Computed values

YGeSbTe$_4$ (Pnma), temperature: 900, bands: hse06, carriers: holes, doping: 19; AMSET without the carriers' screening of phonons (r2SCAN's bands fitted to HSE06's, with spin-orbit coupling); AMSET thermopower at 900 K for 10¹⁹ cm⁻³ hole doping: 317 uV/K; peak thermoelectric power factor (PF) for holes calculated with AMSET at 900 K: 12.2 μW/(cm K²); (S²σ)_max for hole doping along the highest-PF axis (AMSET, T = 900 K): 23.0 μW/(cm K²); thermoelectric power factor (PF) anisotropy ratio, best/worst axis, with hole doping optimized for the best axis (AMSET, T = 900 K): 6.2; maximum p-type thermoelectric figure of merit at 900 K (assumed κ$_L$): 0.77
Fr$_2$Cu$_2$F$_7$ (C2/m); r2SCAN; m*$_{DOS}$ (electrons): 6.4 m_0; effective density of states in the conduction band at room temperature: 4e+20 per cm³; E(next same-spin CB) − E(lowest CB): 4.87 eV; exchange splitting between the conduction band minima of the two spin channels: 0.47 eV; effective hole mass: 6.1 m_0; hole density-of-states effective mass: 8.8 m_0
ordered RbGa$_{0.5}$Al$_{0.5}$S$_2$ (Fddd); r2SCAN+rVV10; computed band gap: 3.51 eV
ZrTiCu2Sn4 (P4mm); r2SCAN; elastic constant C$_{11}$: 157 GPa; elastic constant C$_{12}$: 77.7 GPa; elastic constant C$_{13}$: 73.5 GPa; elastic constant C$_{33}$: 139 GPa; elastic constant C$_{44}$: 38.5 GPa; elastic constant C$_{66}$: 62.9 GPa
α-germanium telluride (R3m), oxygen in an interstitial position; r2SCAN+rVV10 with HSE06 band edges (remark: further charges may be stable); (0/2−) defect level above the top of the valence band: 0.06 eV; (0/2−) defect level below the bottom of the conduction band: 0.66 eV
V$_2$Ru (I4/mmm); PET-OMat-S (machine-learned potential); B$_0$: 222 GPa
Ca$_2$GaVO$_6$ (P2$_1$/c), at 300 kelvin; r2SCAN; frequency below which phonons contribute 50% of κ$_L$ in 100 nm grains: 105 cm-1; frequency below which phonons contribute 90% of κ$_L$ in 100 nm grains: 279 cm-1
AgCu$_2$PS$_4$ (Pmn2$_1$); r2SCAN (remark: without LO-TO splitting); highest phonon wavenumber at q = 0 (without LO–TO splitting): 501 cm-1
LaY$_5$Sb$_6$(010) surface (C2/m), outermost layer Y$_2$Sb$_2$, subsurface LaYSb$_2$; r2SCAN+rVV10; work function φ: 4.04 eV
Au$_7$ZnIn$_2$Sb$_2$ (I4/mmm); r2SCAN; free-carrier plasma energy without interband screening: 5.95 eV; minimum unscreened plasma energy over polarizations: 3.19 eV; energy of the lowest plasmon mode: 9.64 eV; −ε′/ε″ (633 nm): 1.2; absorptance averaged over the solar spectrum in the opaque limit: 21 %; T$_{vis}$ of a 10 nm film: 26 %
potassium hexachlorotechnetate (Fm-3m); GW (G0W0@r2SCAN); computed minimum direct band gap: 3.78 eV; computed band gap with SOC: 3.52 eV; quasiparticle residue at the top of the valence band: 0.76; quasiparticle weight at the conduction band minimum: 0.75
Nb$_2$MoTe$_6$ (C2/m); r2SCAN+rVV10; Nb-site V$_{zz}$: -6.79 ×10²¹ V/m²; η of the EFG at Nb: 0.44; modulus of the niobium nuclear quadrupole coupling e²Qq/h: 52.5 MHz; highest zero-field quadrupole resonance frequency of the Nb nuclei: 8.61 MHz; Mo-site V$_{zz}$: -9.41 ×10²¹ V/m²; η of the EFG at Mo: 0.52
Ag$_2$Ta$_4$O$_{11}$ (R-3c), small electron polaron; r2SCAN (remark: no self-trapped carrier was found); E$_{trap}$: 0.00 eV
CaMg$_{30}$VO$_{32}$ (P4/mmm); r2SCAN+U; Ca-site V$_{zz}$: 0.098 ×10²¹ V/m²; η of the EFG at Ca: 0.00; modulus of the calcium nuclear quadrupole coupling e²Qq/h: 0.096 MHz; highest zero-field quadrupole resonance frequency of the Ca nuclei: 0.021 MHz; V-site V$_{zz}$: 0.60 ×10²¹ V/m²; η of the EFG at V: 0.00
MgTeO$_4$ (P2$_1$/c); r2SCAN; elongation of the equilibrium crystal shape: 1.48; flatness of the crystal's equilibrium form: 1.03; Wulff area fraction of the main facet family: 38 %; area-averaged γ of the equilibrium crystal shape (ECS): 1.289 J/m²; formation energy E$_f$ of 5 nm NPs: -1.657 eV/atom; ECS sphericity: 0.92
DyCr$_4$Al$_8$ (I4/mmm); r2SCAN; maximum atomic-sphere spin moment excluding 4f moments: 2.89 μ_B; ΔE (lowest non-altermagnetic order minus lowest altermagnetic order): -205 meV per magnetic atom
C15H18O3S (P21); HSE06; computed band gap: 4.81 eV
rock-salt magnesium selenide, terbium dopant on a magnesium site; HSE06 (remark: further charges may be stable; 4f levels left out); (+/0) defect level above the top of the valence band: 2.64 eV; (+/0) defect level below the bottom of the conduction band: 0.01 eV
Ti3InN (C2/m), (100) surface, 8.9 Å film; r2SCAN+SOC; work function φ: 3.92 eV
cadmium chloride, two-dimensional structure; PBEsol; electron affinity χ: 3.90 eV
Ni$_{15}$PdAl$_4$ (P4/mmm); r2SCAN; largest atom-resolved magnetic moment: 0.71 μ_B; spontaneous magnetization: 0.32 T; absolute DOS spin polarization at E$_F$: 50 %; ferromagnetic stabilization energy relative to the lowest competing magnetic order: 15 meV per magnetic atom
C$_4$H$_{10}$Hg$_2$O$_6$P$_2$ (P2$_1$/c); r2SCAN+rVV10; energy above the convex hull: 65 meV atom⁻¹; cohesive energy (E$_{coh}$): 4.17 eV/atom; ρ$_{calc}$: 4.16 g/cm3; E$_{form}$ (SOC): -0.842 eV/atom
LaCuSi (P63/mmc), electrons; r2SCAN + SOC (remark: The undoped crystal's own electrons and holes change the coefficient by 10 μV/K or more up to 10²¹ per cm³ at 300 K, up to 10²¹ at 600 K and up to 10²¹ at 900 K, and the second set's often at heavier doping and lower temperature too. Those values hang on the overlap, and on giving electrons and holes the same relaxation time. r2SCAN can close a real gap. HSE06 gives these bands no gap); peak thermoelectric power factor per relaxation time at room temperature: 1.8 ×10¹⁰ W/(m K² s)
CuYSn (P6$_3$mc); LDA; average volume per atom: 20.1 Å3/atom
Ag$_2$CuCoO$_4$ (P2/m); r2SCAN; B$_0$: 170 GPa
V$_2$BC (Cmcm); r2SCAN; interband imaginary permittivity ε″ at 0.5 eV: 55; interband imaginary permittivity ε″ at 0.75 eV: 35; interband imaginary permittivity ε″ at 1 eV: 23; interband imaginary permittivity ε″ at 1.25 eV: 26; interband imaginary permittivity ε″ at 1.5 eV: 30; interband imaginary permittivity ε″ at 2 eV: 22
Pd2Cu2Zn7 (Imm2); r2SCAN; hyperbolic window width: 0.00 eV; absorptive part ε$_2$ of the interband dielectric function averaged from 800 to 2500 nm: 35
NbSe$_3$(10-1) [P2$_1$/m] on a La$_2$O$_3$(0001) [P-3m1] substrate; r2SCAN+rVV10; shortest interatomic distance across the interface: 2.63 Å; interfacial dipole: -0.05 eV
YRuO$_4$ (P2$_1$/c); r2SCAN (remark: elastically unstable); ρ$_{calc}$: 5.88 g/cm3
Cd$_2$SnSiP$_4$ (I-4); HSE06; high-frequency dielectric constant: 9.35; refractive index: 3.06; birefringence: 0.002; normal-incidence reflectance below the band gap: 0.257; clamped-ion polarisability: 32.8 Å³ per formula unit
BaAgSeF (P4/nmm), negative charge carriers (e⁻); HSE06 + SOC; thermopower S with 1e+18 carriers/cm³ at room temperature: -350 uV/K; thermopower S with 1e+19 carriers/cm³ at room temperature: -166 uV/K; thermopower S with 1e+20 carriers/cm³ at room temperature: -48 uV/K
Ti$_{11}$Co$_2$NiC$_{11}$ (P4/mmm), double counting: fixed, bands: pbesol, kelvin: 600; PBEsol+DMFT at 600 K with a fixed double counting; magnetic-ion character at the poorer band edge in DMFT, set to 0 if gapless or if a wide band determines the gap: 0.00 %